## Rb₂MnFeH₆ (P-3m1, trigonal)
r2SCAN meta-GGA results
hole effective density of states (Nv) at 300 K: 8.4e+20 cm⁻³
E(VB) − E(VB−1) in the spin channel of the valence-band maximum: 0.00 eV
splitting between the highest spin-up and highest spin-down valence states: 0.20 eV

## Cu9SbAs2S12 (I-42m)
HSE06 hybrid DFT results
theoretical electronic band gap: 1.09 eV

## Tl2CuHgBr5 (Cmc21)
r2SCAN+rVV10 results
Cu–Br nearest-neighbor distance: 2.37 Å
Hg–Br nearest-neighbor distance: 2.73 Å
Tl–Br nearest-neighbor distance: 3.20 Å

## orthorhombic molybdenum hemicarbide, +1% biaxial strain in the (100) plane
HSE06 hybrid DFT results
electronic density of states near the Fermi level (within about 0.4 eV): 0.419 states/eV per atom
energy difference ΔE with respect to the unstrained lattice: 3.814 meV per atom
mean in-plane stress σ_∥ (positive = tensile): 5.055 GPa

## Cs₂NaSbO₄ (I-4, tetragonal)
HSE06 hybrid DFT results
theoretical electronic band gap: 4.50 eV

## Fddd Ag2SO4(011) on P31c Ge3N4(10-10)
r2SCAN+rVV10 with HSE06 band edges results
E_v(Ag₂SO₄) - E_v(Ge₃N₄): -0.575 eV
E_c(Ag₂SO₄) - E_c(Ge₃N₄): -1.24 eV

## La₂Rh (Pnma, orthorhombic)
r2SCAN meta-GGA results
volume: 28.4 A^3/atom

## Fe₃CoMn₂ (C2/m, monoclinic), +1.6% biaxial strain in the (001) plane
MEAM (force field) results
volume: 11.9 A^3/atom